First-principles data

| Crystal | Functional | Closest atomic contact across the interface [angstrom] |
|---|---|---|
| cubic SiC2N4(100) on tetragonal Ba2ZrO4(001) | r²SCAN+rVV10 | 1.58 |